1. BaCu₂O₂ (I4₁/amd): DFT (r2SCAN) O-p weight at the VB edge 20 %, Cu d character of the valence band edge 63 %